CoNa4TeO6 (P2/c, monoclinic), T = 300 K by r2SCAN+U => lattice thermal conductivity along the a axis within a single 100 nm grain 2.6 W/(m K), grain-interior phonon thermal conductivity parallel to b at 100 nm grain size 2.0 W/(m K), κ_L ∥ c (within one 100 nm grain) 3.1 W/(m K)
3C-SiC (F-43m), Ni on C's site by HSE06 => charge-state transition level (2+/+) referenced to the VBM 1.72 eV, charge-state transition level (2+/+) under the CBM 0.51 eV, charge-state transition level (+/0) referenced to the VBM 2.02 eV, charge-state transition level (+/0) under the CBM 0.21 eV
PtPd2Mg2Sc5 (P4/mbm, tetragonal) by r2SCAN => colour parameter L* 80, CIELAB a* (+ red, − green) -1, yellowness (b*) 5, CIELAB chroma C* 5
Pb2IF3 (Cmcm, orthorhombic) by r2SCAN shifted to the HSE06 gap+SOC => a-axis refractive index at 589 nm 2.23, real part of the refractive index for E ∥ b at 589 nm 2.09, RI at 589 nm (along c) 2.20
KAg3F6 (Cmmm) by r2SCAN => spin polarization at the Fermi level 84 %
C24H22N4O6 (P-1, triclinic) by r2SCAN+rVV10 => rate of change of the band gap with pressure -42.6 meV/GPa, calculated derivative of the band gap with respect to ln V 0.55 eV, calculated direct-gap volume deformation potential a_V 0.43 eV, bulk modulus B 12.8 GPa
MgGeP2O8 (C2/m), +2% uniaxial strain along [001], other dimensions held by r2SCAN (remark: without LO-TO splitting) => highest-frequency Γ mode without LO–TO splitting 1243 1/cm
Zr23S32 (P1, triclinic) by r2SCAN => atomic volume 20.3 Å^3/atom